First-principles data

| formula | space group | functional | result |
|---|---|---|---|
| Pd$_{8}$Cr$_{2}$Si | Immm, orthorhombic | r2SCAN | resistivity times mean free path along worst axis 23.9 ×10⁻¹⁶ Ω m² |
| CaAuIn2 | Cmcm | r2SCAN | resistivity times mean free path along worst axis 24.0 ×10⁻¹⁶ Ω m² |
| Ni$_{2}$YbGe$_{2}$ | I4/mmm, tetragonal | r2SCAN | resistivity times mean free path along worst axis 11.0 ×10⁻¹⁶ Ω m² |
| Pt$_{5}$Zr$_{3}$ | P4/mmm, tetragonal | r2SCAN | resistivity times mean free path along worst axis 27.2 ×10⁻¹⁶ Ω m² |
| Rb3Ce2ZrS6 | C2/m | r2SCAN+rVV10 | resistivity times mean free path along worst axis 236 ×10⁻¹⁶ Ω m²; spin polarisation of current 36 % |
| Ca6AgIn3 | P21/m | r2SCAN | resistivity times mean free path along worst axis 97.7 ×10⁻¹⁶ Ω m² |
| SnRhEr | P-62m, hexagonal | r2SCAN | resistivity times mean free path along worst axis 27.0 ×10⁻¹⁶ Ω m² |
| Sn$_{5}$Pt$_{2}$Ca$_{5}$ | C2/m, monoclinic | r2SCAN | resistivity times mean free path along worst axis 26.6 ×10⁻¹⁶ Ω m² |
| Zn$_{4}$Mg$_{4}$Ba | P4$_{2}$/nmc, tetragonal | r2SCAN | resistivity times mean free path along worst axis 24.0 ×10⁻¹⁶ Ω m² |
| Ga$_{3}$W$_{2}$Nb$_{4}$C$_{3}$ | C2/c, monoclinic | r2SCAN | resistivity times mean free path along worst axis 44.5 ×10⁻¹⁶ Ω m² |
| Zn$_{3}$RhSc$_{3}$Ge$_{2}$ | P-62m, hexagonal | r2SCAN | resistivity times mean free path along worst axis 20.6 ×10⁻¹⁶ Ω m² |
| PtAu2Sn6 | P-31m | r2SCAN | resistivity times mean free path along worst axis 16.2 ×10⁻¹⁶ Ω m² |